| Formula | Symmetry | System | Theory | Remark | Result |
|---|---|---|---|---|---|
| HoAsSe | #62 | temp. 300 K | DFT (r2SCAN) | metallic, and in good metals electrons carry most of the heat; the lattice part leaves out scattering by electrons, so may be too high | lattice thermal conductivity along the a axis within a single 100 nm grain 1.8 W/mK; b-axis lattice thermal conductivity of a single 100 nm grain 6.3 W/mK; c-axis κph within one 100 nm crystallite 5.4 W/mK |
| AmCeS3 | #62 | - | DFT (r2SCAN) | - | energy of cohesion 5.24 eV atom⁻¹; density ρ 6.82 g/cm³ |
| CdZnAu4Si2Se8 | #6 | - | DFT-PBEsol | - | ΔH_mix relative to Au2CdSiSe4 (Pmn21) and Au2ZnSiSe4 (Pmn21) 1.308 meV per atom |
| Ir4RhLa2B4 | #69 | - | DFT (r2SCAN) | - | (ρλ)_max (worst transport axis) 49.1 ×10⁻¹⁶ Ω m² |
| Hf4Co3Rh | R-3m | - | DFT (r2SCAN) | - | bulk modulus K 161 GPa |
| TbB12 | #225 | - | DFT (r2SCAN) | - | imaginary part of the dielectric constant due to interband transitions at 0.5 eV 6.3; imaginary part of the dielectric constant due to interband transitions at 0.75 eV 6.2; imaginary part of the dielectric constant due to interband transitions at 1 eV 6.1; imaginary part of the dielectric constant due to interband transitions at 1.25 eV 2.4; imaginary part of the dielectric constant due to interband transitions at 1.5 eV 1.3; imaginary part of the dielectric constant due to interband transitions at 2 eV 5.8 |
| CaAg2GaF8 | P2/m | - | r2SCAN shifted to the HSE06 gap | - | calculated optical absorption onset relative to Eg 0.03 eV; photon energy hν at the 10 per micron onset of direct absorption 1.00 eV |
| CuLaGe2 | #63 | - | DFT (r2SCAN) | - | Ge 4s electron count per atom (filled states) 1.4; DOS-weighted average of E − EF over occupied Ge 4s states -8.81 eV; Ge 4p electron count per atom (filled states) 2.9; DOS-weighted average of E − EF over occupied Ge 4p states -3.16 eV |